Calculated properties

Calculations on CaPtCuGe2 [I-4m2] with DFT-r2SCAN yield an unscreened Drude ħω_p of 5.62 eV, a smallest eigenvalue of the unscreened plasma frequency tensor of 5.36 eV, a lowest bulk plasmon energy of 15.17 eV, a −ε1/ε2 at 633 nm of 0.30, a solar absorptance of an opaque sample of 40 % and a luminous transmittance T_lum for a 10 nm thin film of 50 %.
With DFT-r2SCAN, we obtain for Ti2RhPdAl2 [P-6m2] an unscreened Drude ħω_p of 3.37 eV, a smallest eigenvalue of the unscreened plasma frequency tensor of 3.26 eV, a lowest bulk plasmon energy of 17.82 eV, a −ε1/ε2 at 633 nm of 0.28, a solar absorptance of an opaque sample of 39 % and a luminous transmittance T_lum for a 10 nm thin film of 24 %.
Calculations on D019 Fe3Ge [P63/mmc] with DFT-r2SCAN yield an unscreened Drude ħω_p of 4.96 eV, a smallest eigenvalue of the unscreened plasma frequency tensor of 4.61 eV, a lowest bulk plasmon energy of 18.62 eV, a solar absorptance of an opaque sample of 40 %, a luminous transmittance T_lum for a 10 nm thin film of 21 % and a spectral width of the hyperbolic regime of 0.00 eV.
Calculations on La2NiRhSn4 [Amm2] with DFT-r2SCAN yield an unscreened Drude ħω_p of 3.94 eV, a smallest eigenvalue of the unscreened plasma frequency tensor of 2.62 eV, a lowest bulk plasmon energy of 13.48 eV, a solar absorptance of an opaque sample of 48 %, a luminous transmittance T_lum for a 10 nm thin film of 32 % and a spectral width of the hyperbolic regime of 0.00 eV.
With DFT-r2SCAN, we obtain for Ti2MoNi [Fm-3m] an unscreened Drude ħω_p of 3.57 eV, a lowest bulk plasmon energy of 10.60 eV, a −ε1/ε2 at 633 nm of 0.01, a solar absorptance of an opaque sample of 36 %, a luminous transmittance T_lum for a 10 nm thin film of 17 % and a mean imaginary dielectric constant ε₂ due to interband transitions at wavelengths of 800 to 2500 nm of 62.
Calculations on Ru2PtGa4 [I4/mmm] with DFT-r2SCAN yield an unscreened Drude ħω_p of 4.31 eV, a smallest eigenvalue of the unscreened plasma frequency tensor of 4.16 eV, a lowest bulk plasmon energy of 18.91 eV, a −ε1/ε2 at 633 nm of 0.20, a solar absorptance of an opaque sample of 43 % and a luminous transmittance T_lum for a 10 nm thin film of 32 %.
Calculations on PtTeCl [P4_2/mmc] with r2SCAN+rVV10 yield an unscreened Drude ħω_p of 4.86 eV, a smallest eigenvalue of the unscreened plasma frequency tensor of 1.54 eV, a lowest bulk plasmon energy of 6.22 eV, a solar absorptance of an opaque sample of 52 % and a spectral width of the hyperbolic regime of 2.00 eV.
Calculations on YAgZn4 [F-43m] with DFT-r2SCAN yield an unscreened Drude ħω_p of 5.38 eV, a lowest bulk plasmon energy of 11.81 eV, a −ε1/ε2 at 633 nm of 0.53, a solar absorptance of an opaque sample of 34 %, a luminous transmittance T_lum for a 10 nm thin film of 20 % and a mean imaginary dielectric constant ε₂ due to interband transitions at wavelengths of 800 to 2500 nm of 33.
Calculations on La2Pd5Au12 [R-3m] with DFT-r2SCAN yield an unscreened Drude ħω_p of 4.15 eV, a smallest eigenvalue of the unscreened plasma frequency tensor of 3.85 eV, a −ε1/ε2 at 633 nm of 0.10, a solar absorptance of an opaque sample of 40 %, a luminous transmittance T_lum for a 10 nm thin film of 24 % and a spectral width of the hyperbolic regime of 0.00 eV.
Calculations on ZrTi2PdN [P4/mmm] with DFT-r2SCAN yield an unscreened Drude ħω_p of 3.42 eV, a smallest eigenvalue of the unscreened plasma frequency tensor of 3.37 eV, a lowest bulk plasmon energy of 13.51 eV, a solar absorptance of an opaque sample of 46 %, a luminous transmittance T_lum for a 10 nm thin film of 25 % and a spectral width of the hyperbolic regime of 0.00 eV.
With DFT-r2SCAN, we obtain for Ba2SrMg2In2 [R-3m] an unscreened Drude ħω_p of 1.24 eV, a smallest eigenvalue of the unscreened plasma frequency tensor of 1.11 eV, a lowest bulk plasmon energy of 9.70 eV, a −ε1/ε2 at 633 nm of 0.32, a solar absorptance of an opaque sample of 43 % and a luminous transmittance T_lum for a 10 nm thin film of 28 %.
With r2SCAN+rVV10, we obtain for BaIrGeBi [P4/nmm] an unscreened Drude ħω_p of 5.34 eV, a smallest eigenvalue of the unscreened plasma frequency tensor of 0.67 eV, a lowest bulk plasmon energy of 11.67 eV, a −ε1/ε2 at 633 nm of 0.37, a solar absorptance of an opaque sample of 44 % and a luminous transmittance T_lum for a 10 nm thin film of 38 %.
With DFT-r2SCAN, we obtain for LuMgAu2 [Fm-3m] an unscreened Drude ħω_p of 7.29 eV, a lowest bulk plasmon energy of 12.11 eV, a −ε1/ε2 at 633 nm of 2.8, a solar absorptance of an opaque sample of 20 %, a luminous transmittance T_lum for a 10 nm thin film of 54 % and a mean imaginary dielectric constant ε₂ due to interband transitions at wavelengths of 800 to 2500 nm of 26.
With DFT-r2SCAN, we obtain for BaAl2Si2 [Cmcm] an unscreened Drude ħω_p of 2.24 eV, a smallest eigenvalue of the unscreened plasma frequency tensor of 1.77 eV, a lowest bulk plasmon energy of 12.68 eV, a solar absorptance of an opaque sample of 53 %, a luminous transmittance T_lum for a 10 nm thin film of 18 % and a spectral width of the hyperbolic regime of 0.02 eV.
With DFT-r2SCAN, we obtain for TiV3Mo4 [P4/mmm] an unscreened Drude ħω_p of 7.51 eV, a lowest bulk plasmon energy of 11.21 eV, a −ε1/ε2 at 633 nm of 0.02, a solar absorptance of an opaque sample of 32 %, a luminous transmittance T_lum for a 10 nm thin film of 15 % and a spectral width of the hyperbolic regime of 0.00 eV.
Calculations on Ca4Mg3Zn [P4/mmm] with DFT-r2SCAN yield an unscreened Drude ħω_p of 5.29 eV, a lowest bulk plasmon energy of 10.25 eV, a −ε1/ε2 at 633 nm of 0.69, a solar absorptance of an opaque sample of 30 %, a luminous transmittance T_lum for a 10 nm thin film of 41 % and a spectral width of the hyperbolic regime of 0.00 eV.
With DFT-r2SCAN, we obtain for Sr3Pd3Sn [Cmcm] an unscreened Drude ħω_p of 2.73 eV, a smallest eigenvalue of the unscreened plasma frequency tensor of 1.57 eV, a lowest bulk plasmon energy of 10.15 eV, a −ε1/ε2 at 633 nm of 0.41, a solar absorptance of an opaque sample of 43 % and a luminous transmittance T_lum for a 10 nm thin film of 41 %.
Calculations on HfNb3 [Cmcm] with DFT-r2SCAN yield an unscreened Drude ħω_p of 5.25 eV, a smallest eigenvalue of the unscreened plasma frequency tensor of 5.05 eV, a lowest bulk plasmon energy of 13.23 eV, a −ε1/ε2 at 633 nm of 0.64, a solar absorptance of an opaque sample of 31 % and a luminous transmittance T_lum for a 10 nm thin film of 30 %.
Calculations on Y3Ag4Sn2Si2 [Immm] with DFT-r2SCAN yield an unscreened Drude ħω_p of 2.92 eV, a smallest eigenvalue of the unscreened plasma frequency tensor of 1.97 eV, a lowest bulk plasmon energy of 13.18 eV, a solar absorptance of an opaque sample of 49 %, a luminous transmittance T_lum for a 10 nm thin film of 23 % and a spectral width of the hyperbolic regime of 0.00 eV.
Calculations on Ca2NiPt4Sn3 [P-4m2] with DFT-r2SCAN yield an unscreened Drude ħω_p of 3.56 eV, a smallest eigenvalue of the unscreened plasma frequency tensor of 2.65 eV, a lowest bulk plasmon energy of 13.59 eV, a −ε1/ε2 at 633 nm of 0.49, a solar absorptance of an opaque sample of 39 % and a luminous transmittance T_lum for a 10 nm thin film of 33 %.
With DFT-r2SCAN, we obtain for Hf4Zn [I4/mmm] an unscreened Drude ħω_p of 3.86 eV, a smallest eigenvalue of the unscreened plasma frequency tensor of 2.48 eV, a lowest bulk plasmon energy of 16.50 eV, a solar absorptance of an opaque sample of 44 %, a luminous transmittance T_lum for a 10 nm thin film of 27 % and a spectral width of the hyperbolic regime of 0.00 eV.
Calculations on PdCuAuAl [F-43m] with DFT-r2SCAN yield an unscreened Drude ħω_p of 8.66 eV, a lowest bulk plasmon energy of 15.17 eV, a −ε1/ε2 at 633 nm of 2.9, a solar absorptance of an opaque sample of 21 %, a luminous transmittance T_lum for a 10 nm thin film of 53 % and a mean imaginary dielectric constant ε₂ due to interband transitions at wavelengths of 800 to 2500 nm of 2.6.
With DFT-r2SCAN, we obtain for Ba4PdSi3 [Pmm2] an unscreened Drude ħω_p of 2.09 eV, a smallest eigenvalue of the unscreened plasma frequency tensor of 0.67 eV, a lowest bulk plasmon energy of 9.60 eV, a solar absorptance of an opaque sample of 55 %, a luminous transmittance T_lum for a 10 nm thin film of 35 % and a spectral width of the hyperbolic regime of 0.28 eV.
With DFT-r2SCAN, we obtain for Y2Ni4AlGe3 [P-4m2] an unscreened Drude ħω_p of 4.48 eV, a smallest eigenvalue of the unscreened plasma frequency tensor of 3.47 eV, a lowest bulk plasmon energy of 16.39 eV, a −ε1/ε2 at 633 nm of 0.25, a solar absorptance of an opaque sample of 41 % and a luminous transmittance T_lum for a 10 nm thin film of 37 %.
Calculations on SrRuSi3 [I4mm] with DFT-r2SCAN yield an unscreened Drude ħω_p of 4.39 eV, a smallest eigenvalue of the unscreened plasma frequency tensor of 3.89 eV, a lowest bulk plasmon energy of 16.07 eV, a −ε1/ε2 at 633 nm of 0.59, a solar absorptance of an opaque sample of 37 % and a luminous transmittance T_lum for a 10 nm thin film of 33 %.
With DFT-r2SCAN, we obtain for TbNi2P2 [I4/mmm] an unscreened Drude ħω_p of 4.35 eV, a smallest eigenvalue of the unscreened plasma frequency tensor of 4.12 eV, a lowest bulk plasmon energy of 18.65 eV, a solar absorptance of an opaque sample of 48 %, a luminous transmittance T_lum for a 10 nm thin film of 33 % and a spectral width of the hyperbolic regime of 0.00 eV.
Calculations on Zr2Ru3Al [P4/mmm] with DFT-r2SCAN yield an unscreened Drude ħω_p of 5.02 eV, a smallest eigenvalue of the unscreened plasma frequency tensor of 4.66 eV, a lowest bulk plasmon energy of 14.50 eV, a solar absorptance of an opaque sample of 48 %, a luminous transmittance T_lum for a 10 nm thin film of 20 % and a spectral width of the hyperbolic regime of 0.00 eV.
Calculations on NbZnAl [Imma] with DFT-r2SCAN yield an unscreened Drude ħω_p of 2.38 eV, a smallest eigenvalue of the unscreened plasma frequency tensor of 2.29 eV, a lowest bulk plasmon energy of 17.32 eV, a solar absorptance of an opaque sample of 45 %, a luminous transmittance T_lum for a 10 nm thin film of 20 % and a spectral width of the hyperbolic regime of 0.00 eV.
Calculations on Ir4InB4 [P4_2/n] with DFT-r2SCAN yield an unscreened Drude ħω_p of 2.40 eV, a smallest eigenvalue of the unscreened plasma frequency tensor of 1.95 eV, a lowest bulk plasmon energy of 21.84 eV, a solar absorptance of an opaque sample of 51 %, a luminous transmittance T_lum for a 10 nm thin film of 25 % and a spectral width of the hyperbolic regime of 0.00 eV.
With DFT-r2SCAN, we obtain for YCo2SnC [Cmcm] an unscreened Drude ħω_p of 3.02 eV, a smallest eigenvalue of the unscreened plasma frequency tensor of 2.64 eV, a lowest bulk plasmon energy of 16.34 eV, a solar absorptance of an opaque sample of 49 %, a luminous transmittance T_lum for a 10 nm thin film of 26 % and a spectral width of the hyperbolic regime of 0.00 eV.
With DFT-r2SCAN, we obtain for La2Ru12Si7 [P-6] an unscreened Drude ħω_p of 2.03 eV, a smallest eigenvalue of the unscreened plasma frequency tensor of 1.38 eV, a lowest bulk plasmon energy of 20.77 eV, a solar absorptance of an opaque sample of 41 %, a luminous transmittance T_lum for a 10 nm thin film of 20 % and a spectral width of the hyperbolic regime of 0.00 eV.
With DFT-r2SCAN, we obtain for TiPd8Al2 [Immm] an unscreened Drude ħω_p of 3.92 eV, a smallest eigenvalue of the unscreened plasma frequency tensor of 3.39 eV, a −ε1/ε2 at 633 nm of 0.07, a solar absorptance of an opaque sample of 38 %, a luminous transmittance T_lum for a 10 nm thin film of 15 % and a spectral width of the hyperbolic regime of 0.00 eV.